Calculated properties

We ran DFT-r2SCAN on Zn7P10 (Fdd2) and found that its NLO coefficient d_powder is 5.08 pm/V, its maximum SHG coefficient d for parallel pump and harmonic polarizations is 8.81 pm/V and its nonlinear optical Miller delta δM is 0.004 pm/V.
When BaAgIrF₆ (P312, No. 149) is calculated with DFT-r2SCAN, the NLO coefficient d_powder is 0.18 pm/V, the maximum SHG coefficient d for parallel pump and harmonic polarizations is 0.27 pm/V and the nonlinear optical Miller delta δM is 0.055 pm/V.
When YBiSe3 (R3m) is calculated with DFT-r2SCAN, the NLO coefficient d_powder is 81.2 pm/V, the maximum SHG coefficient d for parallel pump and harmonic polarizations is 118 pm/V and the nonlinear optical Miller delta δM is 0.129 pm/V.
We ran DFT-r2SCAN on Ca₃La₄O₉ (R3, No. 146) and found that its NLO coefficient d_powder is 2.50 pm/V, its maximum SHG coefficient d for parallel pump and harmonic polarizations is 3.62 pm/V and its nonlinear optical Miller delta δM is 0.111 pm/V.
When ScAl₃C₃ (P6₃/mmc, No. 194) is calculated with DFT-r2SCAN, the NLO coefficient d_powder is 0.00 pm/V and the maximum SHG coefficient d for parallel pump and harmonic polarizations is 0.00 pm/V.
When ordered Hg₀.₂₅Cd₀.₇₅S (P4̄3m, No. 215) is calculated with DFT-r2SCAN, the NLO coefficient d_powder is 23.4 pm/V, the maximum SHG coefficient d for parallel pump and harmonic polarizations is 32.0 pm/V, the index of refraction is 2.501 and the nonlinear optical Miller delta δM is 0.162 pm/V.
When TiP₂Se₆ (R3, No. 146) is calculated with DFT-r2SCAN, the NLO coefficient d_powder is 10.0 pm/V, the maximum SHG coefficient d for parallel pump and harmonic polarizations is 14.3 pm/V and the nonlinear optical Miller delta δM is 0.020 pm/V.
We ran DFT-r2SCAN on Na₅Y₄Si₄O₁₆F (I4̄, No. 82) and found that its NLO coefficient d_powder is 0.11 pm/V, its maximum SHG coefficient d for parallel pump and harmonic polarizations is 0.15 pm/V and its nonlinear optical Miller delta δM is 0.015 pm/V.
We ran DFT-r2SCAN on Er₃CuSnS₇ (P6₃, No. 173) and found that its NLO coefficient d_powder is 4.73 pm/V, its maximum SHG coefficient d for parallel pump and harmonic polarizations is 5.69 pm/V and its nonlinear optical Miller delta δM is 0.020 pm/V.
When Ba₅HfN₄F₂ (Amm2, No. 38) is calculated with DFT-r2SCAN, the NLO coefficient d_powder is 31.3 pm/V, the maximum SHG coefficient d for parallel pump and harmonic polarizations is 52.8 pm/V and the nonlinear optical Miller delta δM is 0.368 pm/V.
When K3Ti(O2)2F3 (Cmcm) is calculated with DFT-r2SCAN, the NLO coefficient d_powder is 0.00 pm/V and the maximum SHG coefficient d for parallel pump and harmonic polarizations is 0.00 pm/V.
We ran DFT-r2SCAN on cubic YOF (F4̄3m, No. 216) and found that its NLO coefficient d_powder is 4.89 pm/V, its maximum SHG coefficient d for parallel pump and harmonic polarizations is 6.69 pm/V, its index of refraction is 1.826 and its nonlinear optical Miller delta δM is 0.385 pm/V. When YOF (orthorhombic) is measured, the refractive index is 1.76 (at 589 nm).
When BaV2F12 (C2) is calculated with DFT-r2SCAN, the NLO coefficient d_powder is 0.53 pm/V, the maximum SHG coefficient d for parallel pump and harmonic polarizations is 0.75 pm/V and the nonlinear optical Miller delta δM is 0.158 pm/V.
We ran DFT-r2SCAN on Ba₃SrCa₂W₂O₁₂ (P1, No. 1) and found that its NLO coefficient d_powder is 0.41 pm/V, its maximum SHG coefficient d for parallel pump and harmonic polarizations is 0.66 pm/V and its nonlinear optical Miller delta δM is 0.013 pm/V.
We ran DFT-r2SCAN on KBi₂CuS₄ (Cmc2₁, No. 36) and found that its NLO coefficient d_powder is 50.7 pm/V, its maximum SHG coefficient d for parallel pump and harmonic polarizations is 118 pm/V and its nonlinear optical Miller delta δM is 0.072 pm/V.